First-principles data

Q: What does r²SCAN give for SrMgAl [Pnma, #62]?
A: The interband ε2 (3 eV) is 9.5 and the interband ε2 (5 eV) is 3.1.

Q: What does r²SCAN give for GdSnGe [Cmcm, #63]?
A: The interband ε2 (3 eV) is 15 and the interband ε2 (5 eV) is 9.9.

Q: What does r²SCAN give for Mg$_2$ZrRh [P4mm, #99]?
A: The interband ε2 (0.5 eV) is 38, the interband ε2 (0.75 eV) is 37, the interband ε2 (1 eV) is 43, the interband ε2 (1.25 eV) is 29, the interband ε2 (1.5 eV) is 25 and the interband ε2 (2 eV) is 16.

Task: estimate the r²SCAN result for CaAuZn [Pnma, #62].
Answer: interband ε2 (3 eV) 6.7 and interband ε2 (5 eV) 5.2

Task: estimate the r²SCAN result for Ti$_2$MnNiIr$_2$Ga$_2$ [P-4m2, #115].
Answer: interband ε2 (3 eV) 21 and interband ε2 (5 eV) 13

Task: estimate the r²SCAN result for La$_3$Zn$_4$Ge$_4$ [Immm, #71].
Answer: interband ε2 (0.5 eV) 24, interband ε2 (0.75 eV) 23, interband ε2 (1 eV) 27, interband ε2 (1.25 eV) 25, interband ε2 (1.5 eV) 21 and interband ε2 (2 eV) 20

Q: What does r2SCAN+rVV10 give for InGaTe [P3m1, #156]?
A: The interband ε2 (3 eV) is 12 and the interband ε2 (5 eV) is 3.4.

Task: estimate the r²SCAN result for Zr$_6$NiAl$_2$ [P-62m, #189].
Answer: interband ε2 (0.5 eV) 50, interband ε2 (0.75 eV) 36, interband ε2 (1 eV) 23, interband ε2 (1.25 eV) 22, interband ε2 (1.5 eV) 24 and interband ε2 (2 eV) 25

Q: What does r²SCAN give for intermetallic VMoCr2 [F-43m]?
A: The interband ε2 (0.5 eV) is 40, the interband ε2 (0.75 eV) is 36, the interband ε2 (1 eV) is 20, the interband ε2 (1.25 eV) is 16, the interband ε2 (1.5 eV) is 23 and the interband ε2 (2 eV) is 38.

Task: estimate the r²SCAN result for Sr$_2$CaSn$_8$ [C2/m, #12].
Answer: interband ε2 (0.5 eV) 54, interband ε2 (0.75 eV) 44, interband ε2 (1 eV) 38, interband ε2 (1.25 eV) 30, interband ε2 (1.5 eV) 26 and interband ε2 (2 eV) 24

Task: estimate the r²SCAN result for Mg3Ni7As4 [C2/m].
Answer: interband ε2 (0.5 eV) 88, interband ε2 (0.75 eV) 49, interband ε2 (1 eV) 27, interband ε2 (1.25 eV) 22, interband ε2 (1.5 eV) 17 and interband ε2 (2 eV) 16

Task: estimate the r²SCAN result for Zn$_4$GaAl$_7$ [P-3m1, #164].
Answer: interband ε2 (3 eV) 8.4 and interband ε2 (5 eV) 1.4

Task: estimate the r²SCAN result for La5Ni2Ga [I4/mcm].
Answer: interband ε2 (0.5 eV) 103, interband ε2 (0.75 eV) 74, interband ε2 (1 eV) 54, interband ε2 (1.25 eV) 38, interband ε2 (1.5 eV) 32 and interband ε2 (2 eV) 21

Q: What does r²SCAN give for RhPd$_2$Pt [P4/mmm, #123]?
A: The interband ε2 (0.5 eV) is 154, the interband ε2 (0.75 eV) is 99, the interband ε2 (1 eV) is 53, the interband ε2 (1.25 eV) is 41, the interband ε2 (1.5 eV) is 34 and the interband ε2 (2 eV) is 22.

Q: What does r²SCAN give for MgZr$_6$N [P-1, #2]?
A: The interband ε2 (3 eV) is 12 and the interband ε2 (5 eV) is 7.2.

Task: estimate the r²SCAN result for Ca$_5$In$_4$Al [P4/mmm, #123].
Answer: interband ε2 (0.5 eV) 6.3, interband ε2 (0.75 eV) 7.9, interband ε2 (1 eV) 12, interband ε2 (1.25 eV) 15, interband ε2 (1.5 eV) 20 and interband ε2 (2 eV) 12

Task: estimate the r²SCAN result for In$_2$Ga$_2$Sn [C2/m, #12].
Answer: interband ε2 (3 eV) 10 and interband ε2 (5 eV) 2.2

Task: estimate the r²SCAN result for Ag$_6$GaAl [P4/mmm, #123].
Answer: interband ε2 (3 eV) 4.6 and interband ε2 (5 eV) 4.1

Q: What does r²SCAN give for Ba$_2$Pd$_5$Au$_{12}$ [R-3m, #166]?
A: The interband ε2 (0.5 eV) is 59, the interband ε2 (0.75 eV) is 26, the interband ε2 (1 eV) is 21, the interband ε2 (1.25 eV) is 21, the interband ε2 (1.5 eV) is 20 and the interband ε2 (2 eV) is 16.

Task: estimate the r²SCAN result for Hf$_4$SiC$_2$As [P-6m2, #187].
Answer: interband ε2 (3 eV) 12 and interband ε2 (5 eV) 8.6

Task: estimate the r²SCAN result for Y$_2$CuGa$_5$ [I4mm, #107].
Answer: interband ε2 (3 eV) 13 and interband ε2 (5 eV) 7.4

Q: What does r²SCAN give for Hf4AlC3 [P63/mmc]?
A: The interband ε2 (3 eV) is 13 and the interband ε2 (5 eV) is 8.3.

Task: estimate the r²SCAN result for La$_2$MgIr$_4$Ga$_3$ [P-4m2, #115].
Answer: interband ε2 (0.5 eV) 46, interband ε2 (0.75 eV) 31, interband ε2 (1 eV) 22, interband ε2 (1.25 eV) 27, interband ε2 (1.5 eV) 26 and interband ε2 (2 eV) 22

Q: What does r²SCAN give for bcc Cr?
A: The interband ε2 (3 eV) is 23 and the interband ε2 (5 eV) is 13.